Computed values

| Formula | Space group | Method | Unit cell volume (hexagonal axes, 30 atoms) [Å³] | Volume per atom [Å³] |
|---|---|---|---|---|
| Ge3Sn3C4 | R3m | r2SCAN meta-GGA | 499.0 | 16.63 |